Calculated properties

Crystal & Symmetry & Method & Result \\
\hline
VMoO$_{5}$ & P4/n & r²SCAN+U+rVV10 & conventional cell volume 177.2 Å³; number of atoms in the cell 14; volume per atom 12.66 Å³ \\
LiTiIr$_{2}$ & P4/mmm & r2SCAN & conventional cell volume 53.80 Å³; number of atoms in the cell 4; volume per atom 13.45 Å³ \\
Ca$_{3}$H$_{2}$I$_{4}$ & I4/mmm & PBE & conventional cell volume (Z = 2) 718.0 Å³; volume per atom 39.89 Å³ \\
ZnInGaTeS$_{3}$ & P1 & r²SCAN+D3(BJ) & conventional cell volume 171.2 Å³; number of formula units Z 1; volume per atom 24.45 Å³ \\